r²SCAN+rVV10 run on orthorhombic BaCaZnP2 [Cmc21, No. 36] finished: splitting of the top two valence bands = 0.42 eV
r²SCAN+rVV10 run on monoclinic Cs3Sm2HoTe6 [C2/m, No. 12] finished: splitting of the top two valence bands = 0.00 eV
r²SCAN run on Ga2(HPO3)3 [P63/m] finished: splitting of the top two valence bands = 0.00 eV
r²SCAN run on orthorhombic SrCa2SnH2 [Cmcm, No. 63] finished: splitting of the top two valence bands = 0.16 eV
r²SCAN+rVV10 run on hexagonal ordered Ba0.25Ca0.75Te [P63/mmc, No. 194] finished: splitting of the top two valence bands = 0.11 eV
r²SCAN run on monoclinic LaAc2NpO8 [P2/m, No. 10] finished: splitting of the top two valence bands = 0.13 eV
r²SCAN run on tetragonal Cs4PtTe [P4/mmm, No. 123] finished: splitting of the top two valence bands = 0.00 eV
r²SCAN+rVV10 run on TlAgCa2Br6 [R3] finished: splitting of the top two valence bands = 0.08 eV
r²SCAN+rVV10 run on K2Se3 [Cmc21] finished: splitting of the top two valence bands = 0.11 eV
r²SCAN+rVV10 run on FrK5Cl6 [C2/m] finished: splitting of the top two valence bands = 0.00 eV
r²SCAN+rVV10 run on trigonal ScInSnI6 [P312, No. 149] finished: splitting of the top two valence bands = 0.76 eV
r²SCAN run on monoclinic Ca7V3N9 [P21/m, No. 11] finished: splitting of the top two valence bands = 0.00 eV
r²SCAN+rVV10 run on C18H22N4O6 [P-1] finished: splitting of the top two valence bands = 0.11 eV